First-principles data

- tetragonal Fe₅Si₂S (P4/mmm, no. 123): r2SCAN ΔHf -0.04 eV per atom